DFT results

crystal & symmetry & functional & result \\
\hline
monoclinic K2CeCu2S4 & C2/m, monoclinic & HSE06 & unit cell volume 406.1 Å³; number of atoms in the cell 18; volume per atom 22.56 Å³ \\
trigonal HfWN2 & P3m1, trigonal & PBEsol & unit cell volume (4 atoms) 51.63 Å³ \\
beta-lead fluoride & - & r2SCAN & unit cell volume (12 atoms) 207.4 Å³; volume per atom 17.28 Å³ \\
tetragonal GST124 (GeSb2Te4) & I-4m2, tetragonal & PET-MAD-S 1.6 (machine-learned potential) & unit cell volume (Z = 2) 445.2 Å³ \\